crystal; space group; method; result
Ta3Co2Cu; P4/mmm; DFT (r2SCAN); "volume of the conventional unit cell (Z = 1) 84.88 Å³; volume per atom 14.15 Å³"
InFe3O6; R3; DFT-PBEsol; "volume of the conventional unit cell (hexagonal axes) 313.1 Å³; number of atoms in the cell 30"
PdNi3Si4; Pm; DFT-PBEsol; "volume of the conventional unit cell 100.2 Å³; number of formula units Z 1; volume per atom 12.53 Å³"
Ba6SnSbN2; P-6m2; DFT (r2SCAN); "volume of the conventional unit cell 338.4 Å³; number of atoms in the cell 10"
KV2Br5Cl; Cm; DFT (r2SCAN); "volume of the conventional unit cell 549.4 Å³; number of formula units Z 2"
Sc2Ir6C; Fm-3m; DFT (r2SCAN); volume of the conventional unit cell (Z = 4) 508.7 Å³
Cu2HgSnS4; I-42m; DFT (r2SCAN); volume of the conventional unit cell (Z = 2) 341.3 Å³
TiNb3Ru4; Cmmm; PET-OMat-S (machine-learned potential); "volume of the conventional unit cell (16 atoms) 250.9 Å³; volume per atom 15.68 Å³"
In6PNAs2Sb2; Cm; DFT-PBEsol; "volume of the conventional unit cell (Z = 2) 647.5 Å³; volume per atom 26.98 Å³"
SnSi4C5; I-4; DFT-PBE; "volume of the conventional unit cell 229.7 Å³; number of formula units Z 2"
InGaAl2BP5; Cm; PET-OMAD-S (machine-learned potential); "volume of the conventional unit cell 382.7 Å³; number of formula units Z 2; volume per atom 19.14 Å³"
A15 Zr3Sn; -; LAK; "volume of the conventional unit cell 187.8 Å³; number of atoms in the cell 8"